Simulation summary

| formula | space group | case | theory | remark | result |
|---|---|---|---|---|---|
| tetragonal Y5ZnTe4 (yttrium zinc telluride) | I4/m | - | r2SCAN+rVV10 | - | absorption of a small sphere in water (400 to 700 nm) 19 μm²/μm³; absorption of a small sphere in water (700 to 1350 nm) 10 μm²/μm³ |
| orthorhombic ordered CdSe0.75S0.25 | Pmn21 | fluorine substitutional on sulfur (F_S) | r2SCAN+rVV10 with HSE06 band edges | further charges may be stable | transition level above valence band (+1/-1) 1.66 eV; transition level below conduction band (+1/-1) 0.06 eV |